Computed values

At the r²SCAN level, Cr2CoRh9 (P4/mmm) shows a saturation magnetic polarisation Js of 0.044 T and a spin polarization of the density of states at the Fermi level of 31 %.
According to r²SCAN, the Ca_Hf–S_O complex in monoclinic hafnium dioxide (P21/c) (remark: the host may rearrange around Ca_Hf–S_O(+6); Ca_Hf–S_O(+6) may not be converged) has a metastable (+6/+5) charge transition level above the VBM of -0.23 eV.
At the r2SCAN+SOC level, TiV2Fe3 (P4/mmm) shows an orbital magnetic moment of vanadium with spins along c of -0.024 Bohr magnetons and a V orbital moment for magnetization along the a axis of -0.025 Bohr magnetons.
At the r²SCAN level, Sr2TiRuO6 (Fm-3m) shows a magnetization M of 0.20 μ_B/atom.
According to GGA-PBEsol, SnPb2STe2 (C2/m) (C2/m order) (remark: doubtful: it relaxed to a cell whose proportions differ from the given one's by over 8%) has an energy relative to the ordered Imm2 structure of -0.413 meV atom⁻¹.
At the r2SCAN+rVV10 level, SCl2 (P212121) shows a C44 of 5.8 GPa, a C55 of 9.0 GPa and a C66 of 7.0 GPa.
At the r2SCAN+SOC level, n-type conduction in Ba4CaF10 (I4/m) shows a Seebeck coefficient at 900 K and a carrier concentration of 1e+18 cm⁻³ of -616 uV/K, a Seebeck coefficient at 900 K and a carrier concentration of 1e+19 cm⁻³ of -420 uV/K, a Seebeck coefficient at 900 K and a carrier concentration of 1e+20 cm⁻³ of -237 uV/K and a Seebeck coefficient at 900 K and a carrier concentration of 1e+21 cm⁻³ of -104 uV/K.
At the r²SCAN level, Y3Rh5Si2 (P4/mbm) shows a modulus of elasticity in shear of 68.3 GPa, a Young's modulus (Y) of 177 GPa, a Poisson's ratio σ of 0.29, a ρ of 7.98 g/cc, a bulk modulus under hydrostatic loading of 141 GPa and a universal elastic anisotropy index of 0.05.
According to r²SCAN, Ni5Rh2Zn (Fmmm) has a mean atomic volume of 11.8 Å³/atom.
According to r²SCAN, NaAlSeS (Cc) has a sodium electric field gradient (Vzz) of 1.05 ×10²¹ V/m², a η of the EFG at Na of 0.11, an absolute value of the nuclear quadrupole coupling constant of sodium of 2.63 MHz, a max. NQR freq. (Na) of 1.32 MHz, an aluminum electric field gradient (Vzz) of 1.18 ×10²¹ V/m² and a η of the EFG at Al of 0.08.
At the r2SCAN+rVV10 level, PtAlSn (F-43m) shows a ρ of 9.73 g/cc, an energy above the convex hull of competing phases of 44 meV atom⁻¹, an atomisation energy per atom of 5.11 eV per atom and a N(EF) of 0.33 per eV per atom.
According to r2SCAN+rVV10, amorphous germanium aluminum lanthanum oxide (Al/(Ge+Al+La) = 0.1, La/(Ge+Al+La) = 0.05) (remark: a learned potential made the glass) has a Cahill–Pohl κ_min at 300 K of 0.75 W/mK, a high-temperature limit of the Cahill-Pohl minimum thermal conductivity of 0.80 W/mK, a longitudinal speed of sound of 3.99 km/s and a transverse acoustic velocity of 2.33 km/s.
At the r2SCAN-L level, BaSrMoWO8 (I-4m2) shows a CBM effective mass of 1.37 m_e.
At the r2SCAN+SOC level, hole-type charge carriers in AuNb(PO4)2 (C2/m) (remark: The undoped crystal's own electrons and holes change the coefficient by 10 μV/K or more up to 10¹⁹ per cm³ at 900 K, and the second set's often at heavier doping and lower temperature too. Those values hang on the gap, and on giving electrons and holes the same relaxation time. r2SCAN usually makes a gap too narrow. HSE06 gives these bands a gap of 2.25 eV; The holes are so heavy that they may hop rather than move in bands, which the calculation assumes) shows a largest ratio of power factor to scattering time at 300 K of 5.4 ×10¹⁰ W/(m K² s), a largest ratio of power factor to scattering time at 600 K of 3.7 ×10¹⁰ W/(m K² s) and a largest ratio of power factor to scattering time at 900 K of 2.9 ×10¹⁰ W/(m K² s).
At the r²SCAN level, Mn2GeSe4 (Pnma) shows a Se rms displacement from equilibrium along a, ⟨u_a²⟩^(1/2), at 298 K of 0.105 angstrom, a u_rms(Se) along b at 298 K of 0.108 angstrom and an rms displacement of Se along c at 298 K of 0.097 angstrom.
According to r²SCAN, BaSrTa2O7 (Immm) has an incompressibility of 132 GPa.